With HSEsol, we obtain for orthorhombic Ag1 La1 Pd2 Pt2 [#44] a mean atomic volume of 17.9 Å³ per atom. Calculations on trigonal As2 Ni2 Sr1 Y1 [#164] with DFT-r2SCAN yield a reflectance at 450 nm of 28 %, a reflectance at 550 nm of 46 %, a reflectance at 633 nm of 42 % and a reflectance at 650 nm of 40 %. With HSE06+SOC, we obtain for the Mg0.75Hg0.25Te/InSb heterojunction, (110) orientation, at the in-plane lattice constant of Mg0.75Hg0.25Te (remark: this method failed a lab check: barrier for electrons) a band offset CBM(InSb) − CBM(Hg0.25Mg0.75Te) of -0.541 eV. Calculations on SrFeF5 [C2/c] with r²SCAN+U yield a bulk elastic modulus of 68 GPa.